DFT results

a-Ta0.74Ti0.26O2.37 was studied in r²SCAN+rVV10 (remark: a learned potential made the glass), where its density equals 6.852 g/cc, its elastic modulus (E) equals 98.319 GPa, its average cation CN equals 5.648, its mean bond distance equals 1.952 Å and its per-atom formation energy equals -3.086 eV/atom.

Within r²SCAN+U, Zn2V4O9 (zinc vanadium oxide) (space group C2/c) is found to have a density of 5.13 g/cc and an energy above the lowest-energy combination of other phases of 42 meV/atom.

mitrofanovite Pt3Te4 was studied in rev-vdW-DF2, where its density equals 10.88 g/cc, its energy above the lowest-energy combination of other phases equals -6 meV/atom and its electronic density of states at the Fermi level N(E_F) equals 0.31 per eV per atom.

a-Ti0.42Al0.29Hf0.29O1.86 was studied in r²SCAN+rVV10 (remark: a learned potential made the glass), where its density equals 5.52 g/cc.

Within r²SCAN+rVV10, Br2Cl4K2Te (space group P2_1/c) is found to have a density of 3.12 g/cc, an energy above the lowest-energy combination of other phases of 3 meV/atom and a cohesive energy E_c of 2.78 eV/atom.

NaAlS2 (sodium aluminum sulfide) (space group C2) was studied in r²SCAN, where its density equals 1.453 g/cc, its mean distance to the closest neighbouring atom equals 2.398 Å, its unit cell dimension a equals 5.755 Å, its lattice constant b equals 13.56 Å, its c-axis length equals 6.685 Å and its ∠(a, c) of the conventional cell equals 90.02 °.

Within r²SCAN+rVV10, InGaTe2 (indium gallium telluride) (space group R3m) is found to have a density of 4.19 g/cc, an energy above the lowest-energy combination of other phases of 161 meV/atom and a cohesive energy E_c of 2.92 eV/atom.

HfCu2Zn intermetallic (space group Fm-3m) was studied in r²SCAN, where its density equals 10.76 g/cc, its cohesive energy E_c equals 4.12 eV/atom and its electronic density of states at the Fermi level N(E_F) equals 0.314 per eV per atom.

La3Al2MoO9 (lanthanum aluminum molybdenum oxide) (space group P-3m1) was studied in r²SCAN+U, where its density equals 6.74 g/cc.

Within r²SCAN, TiTa5 (space group C2/m) is found to have a density of 14.74 g/cc, a mean distance to the closest neighbouring atom of 2.831 Å, a unit cell dimension a of 9.861 Å, a lattice constant b of 4.664 Å, a c-axis length of 5.725 Å and a ∠(a, c) of the conventional cell of 125.4 °.

Within r²SCAN+rVV10, amorphous Sn54Ga24In22 oxide (remark: a learned potential made the glass) is found to have a density of 6.376 g/cc, an elastic modulus (E) of 121.067 GPa, an average cation CN of 5.543, a mean bond distance of 2.052 Å and a per-atom formation energy of -1.810 eV/atom.

ZrBe2 (space group P6/mmm) was studied in r²SCAN, where its density equals 4.43 g/cc, its energy above the lowest-energy combination of other phases equals 23 meV/atom, its cohesive energy E_c equals 4.62 eV/atom and its electronic density of states at the Fermi level N(E_F) equals 0.56 per eV per atom. Measurements on it find a density of 4.429 g/cm³ (X-ray density).